DFT results

Crystal, Space group, Functional, min. optical phonon freq. at Γ (imag. as negative) [cm⁻¹]
cubic TaYZnSrO₆, F-43m, PBEsol, -298.2